Computed values

## beta-AlLi, electron transport
r2SCAN + SOC results
remark: The undoped crystal's own electrons and holes change the coefficient by 10 μV/K or more up to 10²¹ per cm³ at 300 K, up to 10²¹ at 600 K and up to 10²¹ at 900 K, and the second set's often at heavier doping and lower temperature too. Those values hang on the overlap, and on giving electrons and holes the same relaxation time. r2SCAN can close a real gap. HSE06 gives these bands no gap
S (600 K, doping 1e+18 cm⁻³): -24 μV/K
S (600 K, doping 1e+19 cm⁻³): -24 μV/K
S (600 K, doping 1e+20 cm⁻³): -27 μV/K
S (600 K, doping 1e+21 cm⁻³): -43 μV/K

## Sb2O2(SO4) (P21212), electrons
HSE06 + SOC results
S (600 K, doping 1e+18 cm⁻³): -704 μV/K
S (600 K, doping 1e+19 cm⁻³): -506 μV/K
S (600 K, doping 1e+20 cm⁻³): -312 μV/K
S (600 K, doping 1e+21 cm⁻³): -144 μV/K

## Ba2SrMoO6 (C2/m), electrons
HSE06 + SOC results
S (600 K, doping 1e+18 cm⁻³): -671 μV/K
S (600 K, doping 1e+19 cm⁻³): -473 μV/K
S (600 K, doping 1e+20 cm⁻³): -281 μV/K
S (600 K, doping 1e+21 cm⁻³): -116 μV/K

## As<sub>2</sub>Ge<sub>4</sub>Te<sub>7</sub> (R-3m), electron transport
r2SCAN + SOC results
remark: The undoped crystal's own electrons and holes change the coefficient by 10 μV/K or more up to 10¹⁹ per cm³ at 300 K, up to 10²⁰ at 600 K and up to 10²⁰ at 900 K, and the second set's often at heavier doping and lower temperature too. Those values, of which some even have their sign reversed, hang on the gap, and on giving electrons and holes the same relaxation time. r2SCAN can close a real gap
S (600 K, doping 1e+20 cm⁻³): -150 μV/K

## tugtupite (AlBeClNa<sub>4</sub>O<sub>12</sub>Si<sub>4</sub>), free holes
HSE06 + SOC results
remark: The holes are so heavy that they may hop rather than move in bands, which the calculation assumes
S (600 K, doping 1e+18 cm⁻³): 814 μV/K
S (600 K, doping 1e+19 cm⁻³): 616 μV/K
S (600 K, doping 1e+20 cm⁻³): 417 μV/K
S (600 K, doping 1e+21 cm⁻³): 215 μV/K

## Bi2Se2S (R-3m), holes
r2SCAN + SOC results
remark: The undoped crystal's own electrons and holes change the coefficient by 10 μV/K or more up to 10¹⁸ per cm³ at 300 K, up to 10¹⁹ at 600 K and up to 10²⁰ at 900 K, and the second set's often at heavier doping and lower temperature too. Those values, of which some even have their sign reversed, hang on the gap, and on giving electrons and holes the same relaxation time. r2SCAN usually makes a gap too narrow. HSE06 gives these bands a gap of 0.13 eV
S (600 K, doping 1e+19 cm⁻³): 191 μV/K
S (600 K, doping 1e+20 cm⁻³): 208 μV/K
S (600 K, doping 1e+21 cm⁻³): 94 μV/K

## B<sub>6</sub>GaO<sub>18</sub>Sr<sub>6</sub>Y (R-3), electron transport
HSE06 + SOC results
S (600 K, doping 1e+18 cm⁻³): -498 μV/K
S (600 K, doping 1e+19 cm⁻³): -303 μV/K
S (600 K, doping 1e+20 cm⁻³): -128 μV/K

## TbH2Br (R-3m), electrons
r2SCAN + SOC results
S (600 K, doping 1e+18 cm⁻³): -738 μV/K
S (600 K, doping 1e+19 cm⁻³): -540 μV/K
S (600 K, doping 1e+20 cm⁻³): -345 μV/K
S (600 K, doping 1e+21 cm⁻³): -166 μV/K